First-principles data

compound & symmetry & method & result \\
\hline
Al₂AsGa₂Sb₃ & Pm & DFT (PBE) & volume of the unit cell 226.5 Å³; number of formula units Z 1 \\
Bi₂Sn & P3̄m1 & r2SCAN+rVV10 & volume of the unit cell 95.28 Å³; number of formula units Z 1; volume per atom 31.76 Å³ \\
Al₂HoNi & Cmcm & DFT (r2SCAN) & volume of the unit cell 278.2 Å³; number of atoms in the cell 16 \\
Co₉FeO₂₀ & P1̄ & r2SCAN+U+rVV10 & volume of the unit cell 299.7 Å³; number of atoms in the cell 30 \\
Al₃In₃Mg₂ & C222 & DFT (r2SCAN) & volume of the unit cell 331.3 Å³; number of atoms in the cell 16; volume per atom 20.71 Å³ \\
CoIrSc₄ & P4/mmm & DFT (PBEsol) & volume of the unit cell 113.7 Å³; number of formula units Z 1 \\
C₂Ge₃Pb & P3m1 & PET-MAD-S 1.6 (machine-learned potential) & volume of the unit cell (Z = 1) 107.3 Å³ \\
Cs2CuSbF6 & P4/mmm & PET-OMAD-S (machine-learned potential) & volume of the unit cell (Z = 1) 186.7 Å³ \\
Ir4PtB2 & P-3m1 & DFT (r2SCAN) & volume of the unit cell 86.24 Å³; number of atoms in the cell 7 \\
CsNa₂RbS₂ & P4mm & SOGGA11 & volume of the unit cell 213.6 Å³; number of formula units Z 1; volume per atom 35.61 Å³ \\
Cl₆ReV & P312 & r2SCAN+U & volume of the unit cell (8 atoms) 198.3 Å³; volume per atom 24.79 Å³ \\
Cu₃Ga₃S₅Se & P31m & DFT (r2SCAN) & volume of the unit cell (Z = 1) 209.9 Å³; volume per atom 17.49 Å³ \\